First-principles data

- C15 Ni2Y: r2SCAN+rVV10 unit cell volume (24 atoms) 356.9 Å³, volume per atom 14.87 Å³
- Sr-Ni compound Sr2Ni (C2/m): r2SCAN+rVV10 unit cell volume 421.2 Å³, number of formula units Z 4, volume per atom 35.10 Å³
- W2CrB6 (tungsten chromium boride) (Cmcm): r²SCAN unit cell volume (Z = 4) 327.2 Å³
- Fe2ZrSi2 (iron zirconium silicide) (I4/mmm): PBEsol unit cell volume 135.1 Å³, number of formula units Z 2
- Li-Al compound LiAl3 (Cmmm): PBEsol unit cell volume (Z = 2) 129.4 Å³
- Ti3Co2Ga3 (P-62m): r²SCAN unit cell volume 113.2 Å³, number of atoms in the cell 8
- WNbSSe3 (Pmn21): r2SCAN+D3(BJ) unit cell volume 247.5 Å³, number of atoms in the cell 12
- Ba2CrSbO6 (Fm-3m): r2SCAN+U unit cell volume 524.8 Å³, number of atoms in the cell 40
- Ba-Mg-Zn-Ga compound BaMgZnGa2 (I-4m2): PET-MAD-S 1.6 (machine-learned potential) unit cell volume 236.4 Å³, number of atoms in the cell 10, volume per atom 23.64 Å³
- LiBiTe2 (lithium bismuth telluride) (P-3m1): rev-vdW-DF2 unit cell volume 117.2 Å³, number of formula units Z 1
- AlV16Si14As17 (Cmm2): r²SCAN unit cell volume (Z = 2) 1380 Å³
- GaCaSiH (P3m1): r2SCAN+rVV10 unit cell volume (4 atoms) 67.32 Å³
- SiN (P63/mmc): r2SCAN+rVV10 unit cell volume (8 atoms) 92.56 Å³, volume per atom 11.57 Å³
- GeSi2N4 (Pm): PBEsol unit cell volume (14 atoms) 154.9 Å³
- YBiSn2O7 (yttrium bismuth tin oxide) (Imma): r²SCAN unit cell volume 580.4 Å³, number of atoms in the cell 44
- A15 V3As: r²SCAN unit cell volume (Z = 2) 104.1 Å³